First-principles data

Nb4AuC2 (Cmcm)
functional: r²SCAN
Nb 4d projected DOS at the Fermi level (states/eV per Nb atom): 0.58
Au 5d projected DOS at the Fermi level (states/eV per Au atom): 0.16
C 2p projected DOS at the Fermi level (states/eV per C atom): 0.066

Gd2Ti2O7 (Fd-3m), temperature: 300
functional: Boltzmann equation in r2SCAN
mean fractional phonon linewidth at room temperature from r²SCAN Boltzmann transport calculations: 18.70 %

UY3Rb3Se8 (R-3m)
functional: r2SCAN+rVV10
formation enthalpy: -1.93 eV/atom

LaCeO2Cl2 (P4mm)
functional: r2SCAN+U shifted to the HSE06 gap
long-wavelength index of refraction: 1.92
optical permittivity ε_opt: 3.69
n(589 nm): 1.95
long-wavelength birefringence: 0.031
optical birefringence at 589 nm: 0.032
Abbe number: 51

SrBa2Sb2 (P21/c)
functional: HSE06
computed E_g^dir: 1.85 eV

Zr2NiS4 (Cm)
functional: r²SCAN
C44: 46.0 GPa
C55: 43.4 GPa
C66: 45.5 GPa
C15: 6.0 GPa
C25: -9.5 GPa
C35: -17.5 GPa

InAuNi2(10-10) (P6mm), 10.2 Å film
functional: r²SCAN
work function Φ: 4.45 eV

ZrAlSiN (P63mc), on the lattice of AlTiSiN
functional: SCAN+rVV10
remark: doubtful: the average over energy may be far from the value at the Fermi level itself, and can even change the other way
electronic density of states near the Fermi level (within about 0.2 eV): 0.506 states/eV per atom

Ni2ScLi3 (P3m1)
functional: r²SCAN
magnetic moment: 0.00 Bohr magnetons per atom

Si0.74Y0.18Al0.08OxNy glass (N/(N+O) = 0.08)
functional: a learned potential
specific mass: 2.848 g/cm³
total atom concentration: 71.171 atoms/nm³
mean coordination of the cations: 4.417

C18H14F4I2N4 (C2/m)
functional: r2SCAN+rVV10
avg. Bader vol. (C): 9.0 Å^3
avg. Bader vol. (H): 6.2 Å^3
avg. Bader vol. (N): 15.3 Å^3
avg. Bader vol. (I): 39.1 Å^3
avg. Bader vol. (F): 15.0 Å^3

Ir7Y2 (R-3m)
functional: r²SCAN
Y 4d projected DOS at the Fermi level (states/eV per Y atom): 0.26
Ir 5d projected DOS at the Fermi level (states/eV per Ir atom): 0.87

Ti2ZrAg2S6 (P-31m)
functional: r²SCAN
volumetric mass density: 4.59 g/cm³

P63/mmc Mg(10-11) on F-43m InP(110), coincidence cell 3
functional: r2SCAN+rVV10
remark: this method failed a lab check: work of separation
work of separation W_sep: 1.27 J/m^2

Fm-3m NiSi2(111) on I41/amd YSi2(103)
functional: r2SCAN+rVV10
work of separation W_sep: 2.04 J/m^2
shortest nearest-neighbor distance across the interface: 2.30 Å
ΔΦ (NiSi2 relative to YSi2): 0.341 eV

AuCaSrBa2 (P4/mmm)
functional: r²SCAN
formation enthalpy: -0.33 eV/atom